Calculations on Y2MnZn4Ga3 [P-4m2] with HISS yield a cell volume (Z = 1) of 185.2 Å³. Calculations on Al1 Mn1 O5 P1 [C2/m, no. 12] with DFT (r2SCAN) yield a cell volume of 383.4 Å³ and a number of atoms in the cell of 32. Calculations on Ca1 Co1 O6 Sn2 [C2/c, no. 15] with PBE+U yield a cell volume of 530.0 Å³, a number of formula units Z of 4 and a volume per atom of 13.25 Å³. Calculations on Ag3 Au1 [I4/mmm, no. 139] with BEEF-vdW yield a cell volume of 148.5 Å³ and a number of formula units Z of 2. With DFT (PBEsol), we obtain for Cd2 Hg1 Te3 [P3m1, no. 156] a cell volume of 206.2 Å³, a number of atoms in the cell of 6 and a volume per atom of 34.36 Å³. Calculations on Ca4 Co3 Ni1 [Pmm2, no. 25] with PET-OMat-S (machine-learned potential) yield a cell volume (Z = 1) of 178.0 Å³ and a volume per atom of 22.25 Å³. With rVV10, we obtain for Nb1 Pt2 S6 [C2/m, no. 12] a cell volume (18 atoms) of 371.9 Å³. Calculations on Ba5 Bi2 O1 Se1 [P4/mmm, no. 123] with SevenNet-0 (machine-learned potential) yield a cell volume (Z = 1) of 355.3 Å³.